sodium antimony disulfide (space group C2/m) by DFT (r2SCAN) => volume of the conventional unit cell (Z = 4) 371.8 Å³
Sn2Ge2PAs3 (space group C2) by DFT (r2SCAN) => volume of the conventional unit cell 397.7 Å³, number of formula units Z 2
perovskite CaPdH3 by DFT-PBE => volume of the conventional unit cell 51.65 Å³, number of formula units Z 1
AlSbTe3 (space group R3m) by PBE+D3(BJ) => volume of the conventional unit cell (hexagonal axes) 430.2 Å³, number of atoms in the cell 15, volume per atom 28.68 Å³
rock-salt yttrium monosulfide by DFT (r2SCAN) => volume of the conventional unit cell 168.7 Å³, number of atoms in the cell 8, volume per atom 21.09 Å³
TaVO5 (space group Pm) by DFT-PBE => volume of the conventional unit cell 90.41 Å³, number of formula units Z 1, volume per atom 12.92 Å³
GaSn2Sb (space group I-42d) by DFT (r2SCAN) => volume of the conventional unit cell 517.2 Å³, number of atoms in the cell 16, volume per atom 32.32 Å³
GaAuS3 (space group Cc) by DFT-PBE => volume of the conventional unit cell 446.6 Å³, number of atoms in the cell 20
Ca2MgIr4Sn3 (space group P-4m2) by DFT (r2SCAN) => volume of the conventional unit cell 208.9 Å³, number of formula units Z 1
CsRbPdH4 (space group Pmmm) by N12 => volume of the conventional unit cell (7 atoms) 158.5 Å³
HfTi3Si4 (space group P21/m) by MACE-MPA-0 (machine-learned potential) => volume of the conventional unit cell 246.2 Å³, number of formula units Z 2
Hf3CN (space group R-3) by PET-OMat-S (machine-learned potential) => volume of the conventional unit cell (hexagonal axes) 430.7 Å³, number of formula units Z 6
double perovskite Cs2AgAsCl6 by SevenNet-0 (machine-learned potential) => volume of the conventional unit cell 1194 Å³, number of atoms in the cell 40, volume per atom 29.85 Å³
CsKAl6O4N4 (space group C222) by DFT (r2SCAN) => volume of the conventional unit cell 791.7 Å³, number of atoms in the cell 64
Co (space group Fm-3m) by DFT (r2SCAN) => volume of the conventional unit cell 43.25 Å³, number of atoms in the cell 4
ZrBe3 (space group Pmmn) by DFT (r2SCAN) => volume of the conventional unit cell (Z = 2) 96.64 Å³, volume per atom 12.08 Å³